Computed values

## Al<sub>3</sub>Ge<sub>2</sub>O<sub>14</sub>SbSr<sub>3</sub> (P321, trigonal)
DFT (r2SCAN) results
cell volume V (Z = 1): 302.2 Å³